Computed values

| Crystal | Space group | Case | Theory | Remark | Result |
|---|---|---|---|---|---|
| triclinic Al1 Ga1 In2 S4 | #1 | - | DFT-PBEsol | - | atomic volume 23.5 Å^3/atom |
| half-Heusler MgPtSb | - | (110) facet, outermost layer MgPtSb, subsurface MgPtSb | DFT (r2SCAN) | - | surface relaxation Δz of the outer Mg atoms (relative to the slab center, outward positive) -0.12 Å; surface relaxation Δz of the outer Pt atoms (relative to the slab center, outward positive) -0.20 Å; surface relaxation Δz of the outer Sb atoms (relative to the slab center, outward positive) 0.10 Å |
| monoclinic Li1 Mo1 O2 | #12 | - | r2SCAN+U | - | average QTAIM charge of Li 0.91 e; average QTAIM charge of Mo 1.84 e; average QTAIM charge of O -1.38 e |
| X2 phase yttrium monosilicate | - | aluminum incorporated on the silicon sublattice | the study of a defect (r2SCAN, against HSE06's band edges, with one trapped carrier's self-interaction removed) | - | E$_f$(defect) at E$_F$ = (E$_V$ + E$_C$)/2 for the most favorable chemical potentials -0.01 eV |
| rhombohedral Hg3 Mg1 Se2 Te2 | #160 | - | DFT (r2SCAN) | - | lowest zone-center optical phonon frequency (negative if imaginary) 16.37 1/cm |
| HfMnGa | P63/mmc | - | DFT (r2SCAN) | - | magnitude of e²qQ/h at the Mn site 55.9 MHz; Mn NQR frequency ν$_{NQR}$ (highest line) 16.8 MHz; main component V$_{zz}$ of the EFG tensor at Ga 7.38 ×10²¹ V/m²; EFG asymmetry parameter η at the Ga site 0.11; magnitude of e²qQ/h at the Ga site 30.5 MHz; Ga NQR frequency ν$_{NQR}$ (highest line) 15.3 MHz |
| orthorhombic Ca1 Pb3 S5 Sn1 | #44 | - | hybrid DFT (HSE06) | - | calculated density 6.094 g/cm3; mean nearest-neighbour distance 2.901 Å; cell parameter a 4.160 Å; unit-cell parameter b 5.894 Å; c 20.91 Å; mean separation ⟨d⟩ between lead and its 6 closest neighbors 2.970 Å |
| triclinic O12 Sr4 Ti1 Zr3 | #2 | - | DFT (r2SCAN) | - | minimum titanium–oxygen bond distance d$_{min}$ 1.99 Å; minimum zirconium–oxygen bond distance d$_{min}$ 2.06 Å; minimum strontium–oxygen bond distance d$_{min}$ 2.51 Å |
| Mg3CdPbO6 | R3m | - | DFT (r2SCAN) | - | electronic density of states near the Fermi level (within about 0.4 eV) 0.377 states/eV per atom |
| BaSiP2O8 | C2/m | Br substituting for O (4-fold site), 1 in 24 | DD-r2SCANH | - | calculated maximum gap around the Fermi energy 4.657 eV; calculated electronic gap between occupied and empty levels 4.657 eV; cell spin magnetic moment 1 μ_B; maximum site-projected spin moment 0.188 μ_B |
| a-Ge$_{0.44}$Te$_{0.24}$S$_{0.32}$ | - | - | r2SCAN+rVV10 | a learned potential made the glass | mass density (ρ) 4.397 g/cm3; Young's modulus 26.669 GPa; CN_avg 2.850; bond length averaged over all bonds 2.472 Å; formation energy -0.096 eV/atom |
| monoclinic Hg1 O8 Sm1 W2 | #14 | - | hybrid DFT (HSE06) | 4f levels left out | calculated direct band gap 4.19 eV; calculated electronic band gap E$_g$ with SOC included 3.86 eV |